{"formula": "TiRh2Al5", "sg": "#8", "case": "+1.6% axial strain along [001] at fixed cross-section", "xc": "HSE03+SOC", "density of states within about 0.2 eV of the Fermi level [states/eV per atom]": 0.409}
{"formula": "Mn3Co2", "case": "(001)-oriented film, thickness ≈ 9 Å, indexed as {11-21} in the underlying hexagonal cell, Fe substituted for the outermost Co", "xc": "GGA-PBEsol", "remark": "doubtful", "density of states within about 0.2 eV of the Fermi level [states/eV per atom]": 1.295, "spin polarisation near the Fermi level [%]": 0.43, "largest spin moment on one atom [μB]": 2.836}
{"formula": "TaAu", "sg": "#63", "case": "in the TaPt lattice", "xc": "r2SCAN+rVV10", "density of states within about 0.2 eV of the Fermi level [states/eV per atom]": 0.831, "mean Fermi velocity [10⁵ m/s]": 3.947}
{"formula": "Ag4Al", "sg": "#87", "xc": "r2SCAN+D4", "density of states within about 0.2 eV of the Fermi level [states/eV per atom]": 0.270}
{"formula": "iridium trioxide", "sg": "#167", "xc": "MS0", "density of states within about 0.2 eV of the Fermi level [states/eV per atom]": 0.434}
{"formula": "Ti3Mo4", "sg": "I4/mmm", "case": "+1.6% biaxial strain in the (001) plane", "xc": "HSEsol", "density of states within about 0.2 eV of the Fermi level [states/eV per atom]": 0.741, "energy relative to the unstrained cell [meV/atom]": 8.390, "mean in-plane stress, positive in tension [GPa]": 5.525}
{"formula": "Ni8Al", "sg": "#139", "xc": "PBEsol+SOC", "density of states within about 0.2 eV of the Fermi level [states/eV per atom]": 1.356, "largest spin moment on one atom [μB]": 0.391, "largest orbital moment on one atom, in size [μB]": 0.028}
{"formula": "ZnY3N", "sg": "#221", "xc": "TM", "density of states within about 0.2 eV of the Fermi level [states/eV per atom]": 0.886}
{"formula": "CaIr2Ga2", "sg": "#127", "xc": "rMS-RPBEl", "density of states within about 0.2 eV of the Fermi level [states/eV per atom]": 0.276}
{"formula": "AgAcPH", "sg": "#129", "xc": "GGA-PBEsol", "density of states within about 0.2 eV of the Fermi level [states/eV per atom]": 0.029}
{"formula": "DyAl2Si2", "sg": "P-3m1", "xc": "GGA-PBEsol", "remark": "not the ground state", "density of states within about 0.2 eV of the Fermi level [states/eV per atom]": 1.464, "spin polarisation near the Fermi level [%]": -86.40, "largest spin moment on one atom [μB]": 4.627}
{"formula": "Zr2Cu3AgSi4", "sg": "C222", "xc": "HSE12s", "density of states within about 0.2 eV of the Fermi level [states/eV per atom]": 0.161}